DFT results

Calculations on a random alloy of HgSe0.881Te0.119 [P3221] with r2SCAN+rVV10 yield an E<sub>mix</sub> of 4.3 meV per atom, a regular-solution interaction parameter of 0.082 eV per shared site, a theoretical density of 8.86 g/cm3 and a unit-cell volume increase over the Vegard value of 0.3 %.
With r2SCAN meta-GGA, we obtain for a random alloy of Sc0.938In0.062N [Fm-3m] an E<sub>mix</sub> of 8.4 meV per atom, a regular-solution interaction parameter of 0.291 eV per shared site, a theoretical density of 4.59 g/cm3 and a unit-cell volume increase over the Vegard value of 0.0 %.